compound  space group  functional  bulk modulus [GPa]  measured
BN  No. 194  r²SCAN+rVV10  30  bulk modulus 36.5 GPa (hexagonal (graphite-like), 300 K)